Calculated properties

formula, method, interface dipole Δ [eV]
cubic BeSe(100) with an orthorhombic Rb₂PtS₂(001) overlayer, r²SCAN+rVV10, -3.02